Computed values

Ta2Si in I4/mcm by r2SCAN -> unit-cell volume 192.1 Å³, number of atoms in the cell 12
Lu2CI2 in P-3m1 by r²SCAN+rVV10 -> volume of the unit cell (Z = 1) 126.1 Å³
SrCaMoO5 (strontium calcium molybdenum oxide) in P21/c by r2SCAN -> unit cell volume 421.1 Å³, number of formula units Z 4
SnWS2Te2 in P-6m2 by rVV10 -> volume of the conventional unit cell 148.6 Å³, number of formula units Z 1